{"formula": "MgZnGeO₄", "sg": "P4₁22, tetragonal", "xc": "r²SCAN", "heat capacity at 50 K and constant volume [J/(mol K)]": 10.5, "heat capacity at 100 K and constant volume [J/(mol K)]": 39.2, "heat capacity at 200 K and constant volume [J/(mol K)]": 93.8, "heat capacity at 298 K and constant volume [J/(mol K)]": 126.7, "heat capacity at 600 K and constant volume [J/(mol K)]": 159.6, "heat capacity at 1000 K and constant volume [J/(mol K)]": 168.7}
{"formula": "NiIr2", "sg": "C2/m", "xc": "r²SCAN", "energy above the hull (EAH) [meV atom⁻¹]": 78, "atomisation energy per atom [eV/atom]": 6.24, "D(E_F) [per eV per atom]": 1.23, "γ_band [mJ/(mol K²)]": 8.70, "ρ_calc [g/cm³]": 18.6, "energy of formation including the spin-orbit interaction [eV/atom]": 0.053}
{"formula": "CaZnSi₂O₆ clinopyroxene", "xc": "r²SCAN", "50 K vibrational entropy [J/(mol K)]": 7, "100 K vibrational entropy [J/(mol K)]": 34, "200 K vibrational entropy [J/(mol K)]": 101, "298 K vibrational entropy [J/(mol K)]": 161, "600 K vibrational entropy [J/(mol K)]": 299, "1000 K vibrational entropy [J/(mol K)]": 416}
{"formula": "FeCo₆", "sg": "R3̄, rhombohedral", "xc": "r2SCAN, harmonic, at constant volume", "molar heat capacity at constant volume at 298 K (harmonic, r²SCAN) [J/(mol K)]": 160.3}